DFT results

Task: estimate the PBEsol result for Cr3Si-type Nb₃Sb (ε_[001] = -1.2%, uniaxial).
Answer: mass per unit volume 9.313 g cm⁻³, mean distance to the closest neighbouring atom 2.682 Å, shortest Nb–X distance (X in the first shell) 2.587 Å, maximum distance from Nb to its first-shell neighbors 3.211 Å and average transverse strain 0.321 %
In experiments on unstrained Nb3Sb (β-W, Pm-3n), the density is 9.126 g/cm³.

Q: What does r2SCAN+U give for AgMnF3 (space group Fddd)?
A: The mass per unit volume is 4.52 g cm⁻³ and the energy above the convex hull of competing phases is 97 meV per atom.

Q: What does optB86b-vdW give for mercuric bromoiodide (space group Cmc2₁)?
A: The mass per unit volume is 6.30 g cm⁻³ and the energy above the convex hull of competing phases is 4 meV per atom.

Q: What does r²SCAN give for vanadium phosphorus trisulfide (space group C2/m)?
A: The mass per unit volume is 2.92 g cm⁻³, the energy above the convex hull of competing phases is -45 meV per atom and the E_coh per atom is 4.17 eV per atom.

Task: estimate the r2SCAN+rVV10 result for SnS (space group F-43m).
Answer: mass per unit volume 3.74 g cm⁻³, energy above the convex hull of competing phases 445 meV per atom, E_coh per atom 3.35 eV per atom and density of states at the Fermi energy 0.07 per eV per atom
Experimentally, SnS (Pnma) has a density of 5.08 g/cm³ (288 to 298 K) and a cohesive energy of 682 kJ/mol (heats of formation).

Task: estimate the r²SCAN result for Mn₅O₈ (space group C2/m).
Answer: mass per unit volume 5.00 g cm⁻³ and E_coh per atom 5.06 eV per atom
In the lab, it shows a density of 4.85 g/cm³ (monoclinic, 293 K).

Task: estimate the PBEsol result for TiMoN₂ (space group P6̄m2).
Answer: mass per unit volume 7.502 g cm⁻³, mean distance to the closest neighbouring atom 2.125 Å, cell parameter a 2.867 Å, unit cell dimension c 5.343 Å and mean distance between the titanium site and the 6 closest atoms 2.130 Å

Q: What does r2SCAN+rVV10 give for europium(II) orthophosphate (space group P3̄m1)?
A: The mass per unit volume is 6.20 g cm⁻³, the energy above the convex hull of competing phases is 70 meV per atom and the E_coh per atom is 5.94 eV per atom.

Q: What does r2SCAN+rVV10 give for pyrochlore sodium metatantalate?
A: The mass per unit volume is 5.99 g cm⁻³, the energy above the convex hull of competing phases is 125 meV per atom and the E_coh per atom is 6.41 eV per atom.
As measured, NaTaO3 (perovskite type, Pnma) has a density of 7.119 g/cm³ (X-ray cell volume).

Task: estimate the r²SCAN result for titanium(II) hydride (space group P4₂/mnm).
Answer: mass per unit volume 3.384 g cm⁻³, mean distance to the closest neighbouring atom 1.816 Å, cell parameter a 4.023 Å, unit cell dimension c 3.025 Å and shortest interatomic distance involving Ti 1.816 Å
In experiments on TiH2 (phase not stated), the density is 3.9 g/cm³ (285 K).

Task: estimate the r²SCAN result for ThIrZn (space group P6̄2m).
Answer: mass per unit volume 13.26 g cm⁻³, E_coh per atom 5.64 eV per atom and density of states at the Fermi energy 0.65 per eV per atom

Q: What does r2SCAN+rVV10 give for MgAl₂SiAs₄ (space group I4̄2m)?
A: The mass per unit volume is 3.67 g cm⁻³ and the E_coh per atom is 3.80 eV per atom.

Q: What does r²SCAN give for Mo₂GaC MAX phase (space group P6₃/mmc)?
A: The mass per unit volume is 8.58 g cm⁻³, the energy above the convex hull of competing phases is 46 meV per atom, the E_coh per atom is 5.55 eV per atom and the density of states at the Fermi energy is 0.54 per eV per atom.
When it is measured, the density is 8.79 g/cm³ (theoretical density from lattice parameters).

Task: estimate the r2SCAN+D4 result for Si4OCl4 (space group Amm2).
Answer: mass per unit volume 1.92 g cm⁻³ and energy above the convex hull of competing phases 227 meV per atom

Task: estimate the r²SCAN result for SrZn2P2 (space group P-3m1).
Answer: mass per unit volume 4.55 g cm⁻³, energy above the convex hull of competing phases -98 meV per atom and E_coh per atom 3.14 eV per atom

Task: estimate the r2SCAN+rVV10 result for RbGaSnTe₄ (space group I222).
Answer: mass per unit volume 4.82 g cm⁻³, energy above the convex hull of competing phases 10 meV per atom and E_coh per atom 3.04 eV per atom